HSE06 hybrid DFT predicts that monoclinic TeSeO₄ in Cc has a calculated energy gap of 4.19 eV.

HSE06 hybrid DFT predicts that FrGd2CuS4 in Cmcm has a calculated energy gap of 1.88 eV.